DFT results

Compound, Symmetry, System, lab value, Method, Remark, Result
spinel cadmium thioaluminate, -, -, -, r²SCAN, -, stiffness matrix element C11 113 GPa; stiffness matrix element C12 76.4 GPa; stiffness matrix element C44 57.6 GPa
FeNi12Zn3, P4/mmm, -, -, r²SCAN, -, mean atoms-in-molecules (AIM) basin volume for Fe 10.0 Å3; mean atoms-in-molecules (AIM) basin volume for Ni 11.2 Å3; mean atoms-in-molecules (AIM) basin volume for Zn 10.4 Å3
RuNi₆Zn, "P4/mmm, no. 123", "neutral H in an interstitial position, 32-atom host supercell", -, HISS, -, average DOS within approximately ±0.4 eV of the Fermi level 0.510 states/eV per atom
PrAuSb₂, "P4/nmm, no. 129", -, -, r2SCAN+rVV10, -, average interband contribution to Im(ε) in the 800–2500 nm range 21
Rb₄CeDy₃S₈, "R-3m, no. 166", -, -, r2SCAN+rVV10, -, electron band mass 0.64 m_e
R-3m YOF(0001) on R-3m SnSb2Te4(0001), -, -, -, r2SCAN+rVV10 with HSE06 band edges, -, valence-band edge of YOF above that of SnSb₂Te₄ -2.74 eV; conduction-band edge of YOF above that of SnSb₂Te₄ 3.70 eV
Na3DyCl6, P21/c, "Cl vacancy, site 4e at 0.25 0.69 0.42", -, HSE06, 4f levels left out, E(+/0) - E_VBM 5.37 eV; E_CBM - E(+/0) 1.39 eV; E(0/-) - E_VBM 5.71 eV; E_CBM - E(0/-) 1.05 eV
Na₇CaTi₈Te₁₆, "P-3m1, no. 164", -, -, r²SCAN, -, density ρ 5.04 g/cc; energy relative to the most stable decomposition products 10 meV atom⁻¹; cohesive energy per atom 3.63 eV per atom; N(EF) 0.27 per eV per atom
GaTeCl, "Pnnm, no. 58", Cl vacancy, -, r2SCAN+rVV10 with HSE06 band edges, -, ZPL (h⁺ capture at q = -1) 1.61 eV; relaxation energy for hole capture in charge state -1 0.71 eV; average vibrational quantum for hole capture by a center of charge -1 14 meV; lower bound on the Huang–Rhys factor S for hole capture in charge state -1 49.2; classical nonradiative hole-trapping barrier (defect charge -1 before capture) 0.28 eV; emission peak energy for radiative hole capture in charge state -1 0.90 eV
Sc₆As₂S, "C2/m, no. 12", "(010) surface, 7.4 Å thick film", -, HSE06, -, WF 3.17 eV
double perovskite lanthanum zinc titanate, -, -, -, HSEsol, -, formation enthalpy -3.21 eV per atom
quartz-type germanium dioxide, -, Ge vacancy paired with a F atom occupying an O lattice site, -, PBE0, F_O–v_Ge can rearrange into a lower defect, E(0/-) - E_VBM 3.41 eV
Sc(NH3)Br3, P-1, "(010) surface, ending in Br over Br and H, from the bulk band edges", -, HSE06, -, valence band maximum below the vacuum level 7.95 eV
Zr₃Ta, "Cmcm, no. 63", -, -, r²SCAN, -, first-neighbor distance r(Zr–Ta) 2.98 angstrom; nearest-neighbour spacing d(Zr–Zr) 2.99 angstrom
Ba₂InSe₄, "P2₁/m, no. 11", -, -, r2SCAN+rVV10, "metallic, and in good metals electrons carry most of the heat", B/G 1.96; vl 3.35 km s⁻¹; sound velocity vT (shear mode) 1.85 km s⁻¹; average elastic wave velocity vm 2.06 km s⁻¹; θD 195 K; minimum phonon thermal conductivity 0.40 W/m-K
SrNi2V2O8, I41cd, -, -, r2SCAN+U, without LO-TO splitting, highest phonon wavenumber at q = 0 (without LO–TO splitting) 934 cm⁻¹
ScGa₂AlO₆, "C2/c, no. 15", T = 600 K, -, r²SCAN, -, κph ∥ a 5.0 W/m-K; κph ∥ b 5.4 W/m-K; phonon thermal conductivity parallel to c 7.5 W/m-K
MoPt2Si3 on 3C-SiC(001), -, -, -, r²SCAN, -, interface energy per unit area 1.01 J/m²
cubic V₃Sb(100)/cubic TiC(100), -, -, -, r2SCAN+rVV10, -, work per unit area to separate the interface into two free surfaces 2.86 J/m²; shortest interatomic distance across the interface 1.94 angstrom; ΔΦ (V₃Sb relative to TiC) -1.08 eV
lead hexaselenohypodiphosphate, "P2₁/c, no. 14", -, -, r2SCAN+rVV10 shifted to the HSE06 gap, -, refractive index at 589 nm in a direction 8° from the a axis 3.39; refractive index at 589 nm for light polarized along b 3.42; principal refractive index at 589 nm (axis nearly normal to the ab plane) 3.49
C₈H₈N₂Na₂O₁₄U, "P-1, no. 2", -, -, r2SCAN+U, -, energy above the hull (EAH) 121 meV atom⁻¹; density ρ 2.91 g/cc
Mg₆AuSn₂, "Immm, no. 71", -, -, r²SCAN, -, worst-axis resistivity scaling figure of merit ρ0 × λ 20.3 ×10⁻¹⁶ Ω m²
Sr₃Ca₂Ag₄, "C2/m, no. 12", -, -, r²SCAN, -, stiffness matrix element C44 18.5 GPa; stiffness matrix element C55 12.1 GPa; stiffness matrix element C66 15.6 GPa; stiffness matrix element C15 3.9 GPa; stiffness matrix element C25 0.7 GPa; stiffness matrix element C35 6.0 GPa
ZnFeGe₂O₆, "C2/c, no. 15", -, -, r2SCAN+U, -, mean atoms-in-molecules (AIM) basin volume for Zn 9.1 Å3; mean atoms-in-molecules (AIM) basin volume for Fe 9.3 Å3; mean atoms-in-molecules (AIM) basin volume for Ge 7.9 Å3; mean atoms-in-molecules (AIM) basin volume for O 13.2 Å3
Sc₃Se₂S₂, "C2/m, no. 12", -, -, PBEsol, -, atomic volume 20.4 A^3/atom
Sr₂Mg₂Zn₁₅, "R-3m, no. 166", -, -, r2SCAN with the coupling to phonons, -, "r2SCAN electronic specific heat coefficient γ, including any spin-orbit correction 23.25 mJ/(mol K²)"
C12A7 electride, "I-43d, no. 220", "(110) surface, outermost layer O, subsurface CaAlO, CaO, half a plane of O and Al", Ca6Al7O16 (I-43d): work function 2.4 eV (crystalline C12A7 electride), r²SCAN, -, WF 2.93 eV
BaZn2Si2O7, Cmcm, Zn vacancy, -, r2SCAN with HSE06 band edges, further charges may be stable, emission FWHM at room temperature for electron capture in charge state -1 0.79 eV
Cu₅Zn₂Al, "I4/mmm, no. 139", -, -, r²SCAN, -, modulus of rigidity 45.1 GPa; Young's modulus 122 GPa; Poisson's ratio ν 0.36; density ρ 8.06 g/cc; incompressibility K 143 GPa; universal anisotropy 6.2
PrCuPb, P63/mmc, holes, -, HSE06, -, thermoelectric power at 900 K and a carrier density of 1e+18 cm⁻³ -18 μV K⁻¹; thermoelectric power at 900 K and a carrier density of 1e+19 cm⁻³ -18 μV K⁻¹; thermoelectric power at 900 K and a carrier density of 1e+20 cm⁻³ -17 μV K⁻¹; thermoelectric power at 900 K and a carrier density of 1e+21 cm⁻³ -12 μV K⁻¹
MgPdZn₆, "C2/m, no. 12", -, -, r²SCAN, -, real part of the relative permittivity at 633 nm -14; ε2 at 633 nm 29
"hafnium silicon yttrium oxide glass (Si/(Hf+Si+Y) = 0.13, Y/(Hf+Si+Y) = 0.05)", -, -, -, r2SCAN+rVV10, a learned potential made the glass; this method failed its lab check; its conductivities tend to be low, κAF at 600 K 0.908 W/m-K